NaBi3 (Pm-3m)
functional: r2SCAN meta-GGA
unit cell volume: 120.1 Å³
number of formula units Z: 1

Mg3VO4 (P2/c, no. 13)
functional: PET-OMat-S (machine-learned potential)
volume of the conventional unit cell (Z = 2): 159.3 Å³
volume per atom: 9.958 Å³